{"compound": "CsNbOBrCl3", "space_group": "P1", "method": "r2SCAN", "remark": "doubtful", "electron effective mass [m_e]": 3.27}